Computed values

| Crystal | Symmetry | Case | Method | Remark | Result |
|---|---|---|---|---|---|
| LuHCl | R$\bar{3}$m, #166 | - | r2SCAN+D3(BJ) | - | density of electronic states g(E) within roughly 0.2 eV on either side of the Fermi level 0.133 states/eV per atom |
| YZrCu | Cmcm, #63 | - | DFT-r2SCAN | - | electric field gradient (EFG) V$_{zz}$ at copper nuclei -0.49 ×10²¹ V/m²; η$_Q$(Cu) 0.88; absolute value of the nuclear quadrupole coupling constant of copper 2.61 MHz; highest pure quadrupole resonance frequency of copper 1.46 MHz |
| stannite Ag$_2$CdGeSe$_4$ | I$\bar{4}$2m, #121 | negative charge carriers (e⁻) | r2SCAN with spin–orbit coupling | The undoped crystal's own electrons and holes change the coefficient by 10 μV/K or more up to 10¹⁸ per cm³ at 600 K and up to 10¹⁹ at 900 K, and the second set's often at heavier doping and lower temperature too. Those values hang on the gap, and on giving electrons and holes the same relaxation time. r2SCAN usually makes a gap too narrow. HSE06 gives these bands a gap of 0.81 eV | Seebeck coefficient at 900 K and a carrier concentration of 1e+18 cm⁻³ -133 μV K⁻¹; Seebeck coefficient at 900 K and a carrier concentration of 1e+19 cm⁻³ -141 μV K⁻¹; Seebeck coefficient at 900 K and a carrier concentration of 1e+20 cm⁻³ -76 μV K⁻¹ |
| La$_2$Co$_9$Al | Cmmm, #65 | - | DFT-r2SCAN | - | N(E$_F$) 0.78 per eV per atom |